Calculated properties

compound  space group  method  result
ZnSCl  P2_1/m  DFT (LDA)  conventional cell volume 108.3 Å³; number of atoms in the cell 6
N-phase NbNaO3  -  DFT (LDA)  cell volume V (hexagonal axes) 347.2 Å³; number of formula units Z 6